{"compound": "Ba4O10Sc3", "space_group": "I4/mmm", "method": "DFT-HSE06", "calculated single-spin-channel band gap [eV]": 5.82}